Computed values

SrRuRhSb2 (I-4m2) by r²SCAN => DOS(E_F) (with SOC) 0.45 per eV per atom
Ta2MoTe6 (Cm) by r2SCAN+rVV10 => DOS(E_F) (with SOC) 0.62 per eV per atom
Sr₃IrIn₃ (No. 12) by r²SCAN => DOS(E_F) (with SOC) 0.61 per eV per atom
Ag5GaTe6 (C2/m) by r2SCAN+rVV10 => DOS(E_F) (with SOC) 0.40 per eV per atom
Pd₂AuBi₂ (No. 71) by r²SCAN => DOS(E_F) (with SOC) 0.41 per eV per atom
MgAg₂Sn (No. 123) by r²SCAN => DOS(E_F) (with SOC) 0.28 per eV per atom
MnNi4Pt (Cmmm) by r²SCAN => DOS(E_F) (with SOC) 0.67 per eV per atom, binding energy per atom relative to free atoms (SOC included) 4.65 eV per atom
Hf₂Co₃Ru (No. 194) by r²SCAN => DOS(E_F) (with SOC) 0.71 per eV per atom, binding energy per atom relative to free atoms (SOC included) 5.66 eV per atom